* In₄B₂As₃Sb₃ (space group P3m1, no. 156): r2SCAN meta-GGA lowest optical phonon frequency at Γ (imaginary shown as negative) 23.94 cm⁻¹
* Cs2SiH6 (space group Fm-3m): DFT (PBEsol) lowest optical phonon frequency at Γ (imaginary shown as negative) 69.89 cm⁻¹, orientationally averaged electronic relative permittivity εr,∞ 3.351, n∞ (orientational average) 1.831, refractive index difference ne − no 0.000